DFT results

formula  space group  theory  electrons per atom (filled shells, Au 5d)  band centre from the Fermi level (filled shells, Au 5d) [eV]  electrons per atom (filled shells, Zn 3d)  band centre from the Fermi level (filled shells, Zn 3d) [eV]
ZnAuMg  P-62m, No. 189  r2SCAN  9.8  -5.30  10  -7.67